Simulation summary

Na4As3 [Cmcm]
functional: r2SCAN+rVV10
volume of the unit cell: 663.6 Å³
number of formula units Z: 4

SrCaRuO4 [I4mm]
functional: MACE-MPA-0 (machine-learned potential)
unit cell volume (14 atoms): 188.3 Å³
volume per atom: 13.45 Å³

potassium metavanadate (KVO<sub>3</sub>) [Pbcm]
functional: PBE0
unit cell volume (Z = 4): 325.2 Å³

GdW<sub>3</sub>C<sub>4</sub> [R3m]
functional: r2SCAN meta-GGA
unit cell volume (hexagonal axes, Z = 3): 277.0 Å³

PdAuZn [Cm]
functional: GGA-PBEsol
conventional cell volume (12 atoms): 179.6 Å³

niobium carbide (NbC) [F-43m]
functional: GGA-PBE
unit-cell volume (Z = 4): 114.3 Å³

WVGe<sub>2</sub>Si<sub>2</sub> [P4mm]
functional: MACE-MPA-0 (machine-learned potential)
volume of the unit cell (Z = 1): 84.19 Å³

TeBrCl [P2<sub>1</sub>/c]
functional: r2SCAN+rVV10
unit cell volume: 362.4 Å³
number of formula units Z: 4